At the DFT (r2SCAN) level, LaRh2Al3 (Cmcm) shows an imaginary part of the dielectric constant due to interband transitions at 0.5 eV of 59, an imaginary part of the dielectric constant due to interband transitions at 0.75 eV of 59, an imaginary part of the dielectric constant due to interband transitions at 1 eV of 41, an imaginary part of the dielectric constant due to interband transitions at 1.25 eV of 26, an imaginary part of the dielectric constant due to interband transitions at 1.5 eV of 20 and an imaginary part of the dielectric constant due to interband transitions at 2 eV of 13.